{"compound": "monoclinic Hf2TaNbC4", "space_group": "P2/m, no. 10", "method": "r²SCAN", "D(EF) with spin-orbit interaction [per eV per atom]": 0.30, "cohesive energy with SOC [eV atom⁻¹]": 7.95}
{"compound": "hexagonal Ti6AuAs2", "space_group": "P-62m, no. 189", "method": "r²SCAN", "D(EF) with spin-orbit interaction [per eV per atom]": 0.64}
{"compound": "tetragonal Ba2Ir2Ga5", "space_group": "P4/mmm, no. 123", "method": "r²SCAN", "D(EF) with spin-orbit interaction [per eV per atom]": 0.56}
{"compound": "LaAu4InAl2", "space_group": "R-3m", "method": "r²SCAN", "D(EF) with spin-orbit interaction [per eV per atom]": 0.30}
{"compound": "tetragonal HfZr4Ag", "space_group": "P4/mmm, no. 123", "method": "r²SCAN", "D(EF) with spin-orbit interaction [per eV per atom]": 1.14}
{"compound": "Au2MnIn", "space_group": "P2/m", "method": "r²SCAN", "D(EF) with spin-orbit interaction [per eV per atom]": 0.32}
{"compound": "rhombohedral La2Pt6CuB", "space_group": "R-3m, no. 166", "method": "r²SCAN", "D(EF) with spin-orbit interaction [per eV per atom]": 0.34, "cohesive energy with SOC [eV atom⁻¹]": 5.72}
{"compound": "monoclinic Au3Zn5", "space_group": "C2/m, no. 12", "method": "r²SCAN", "D(EF) with spin-orbit interaction [per eV per atom]": 0.15}
{"compound": "Pd3Te8", "space_group": "R-3", "method": "r²SCAN+rVV10", "D(EF) with spin-orbit interaction [per eV per atom]": 0.48}
{"compound": "trigonal Pd2AuSe3", "space_group": "P-3m1, no. 164", "method": "r²SCAN", "D(EF) with spin-orbit interaction [per eV per atom]": 0.28}
{"compound": "tetragonal Au5Ga4", "space_group": "I4/m, no. 87", "method": "r²SCAN", "D(EF) with spin-orbit interaction [per eV per atom]": 0.34}
{"compound": "Sc2Pt3Zn2", "space_group": "C2/m", "method": "r²SCAN", "D(EF) with spin-orbit interaction [per eV per atom]": 0.40, "cohesive energy with SOC [eV atom⁻¹]": 4.73}
{"compound": "tetragonal Mg2MnAu9", "space_group": "P4/mmm, no. 123", "method": "r²SCAN", "D(EF) with spin-orbit interaction [per eV per atom]": 0.33}
{"compound": "hexagonal Y6TiBi2", "space_group": "P-62m, no. 189", "method": "r²SCAN+rVV10", "D(EF) with spin-orbit interaction [per eV per atom]": 0.72}
{"compound": "tetragonal Ta7Nb", "space_group": "I4/mmm, no. 139", "method": "r²SCAN", "D(EF) with spin-orbit interaction [per eV per atom]": 1.29, "cohesive energy with SOC [eV atom⁻¹]": 7.37}
{"compound": "monoclinic Sr3Pt3Ge", "space_group": "C2/m, no. 12", "method": "r²SCAN", "D(EF) with spin-orbit interaction [per eV per atom]": 0.41}